Crystal & Space group & Functional & Formation energy [eV per atom] \\
\hline
YAu₅ intermetallic & #191 & GGA-PBEsol & -0.38 \\